[r2SCAN+U] MgNiW2O8 (P1): volume scaling exponent of the magnetic moment = 0.02, inverse volume compressibility = 126 GPa
[r2SCAN+rVV10] Ho5 Sb3 (P6_3/mcm, hexagonal) (remark: 4f moments left out): volume scaling exponent of the magnetic moment = 3.96, inverse volume compressibility = 75.7 GPa
[DFT-r2SCAN] NbFe6Al6 (Immm): volume scaling exponent of the magnetic moment = 2.48
[r2SCAN+rVV10] Ba6Sb3O (Cmc21): volume scaling exponent of the magnetic moment = -0.40, inverse volume compressibility = 25.0 GPa
[DFT-r2SCAN] Co1 Ir1 Nb1 (P6_3/mmc, hexagonal): volume scaling exponent of the magnetic moment = 3.51, inverse volume compressibility = 259 GPa
[DFT-r2SCAN] Ge1 S4 V2 (C2/m, monoclinic): volume scaling exponent of the magnetic moment = 0.24, inverse volume compressibility = 59.4 GPa
[r2SCAN+U] Co2 Mn3 Ni1 O24 P6 (P1, triclinic): volume scaling exponent of the magnetic moment = 0.35, inverse volume compressibility = 128 GPa
[DFT-r2SCAN] Mn6 P4 Sc1 (P-6m2, hexagonal): volume scaling exponent of the magnetic moment = 1.35, inverse volume compressibility = 118 GPa
[DFT-r2SCAN] Al1 Sc6 Zr1 (Cmmm, orthorhombic): volume scaling exponent of the magnetic moment = 1.86, inverse volume compressibility = 62.0 GPa
[DFT-r2SCAN] Al13 Mn2 (P-1, triclinic): volume scaling exponent of the magnetic moment = 3.12, inverse volume compressibility = 85.0 GPa
[DFT-r2SCAN] Co1 Nb3 S6 (P6_322, hexagonal): volume scaling exponent of the magnetic moment = 0.59, inverse volume compressibility = 82.7 GPa
[DFT-r2SCAN] MnNi3Al2 (P-3m1): volume scaling exponent of the magnetic moment = 0.51, inverse volume compressibility = 167 GPa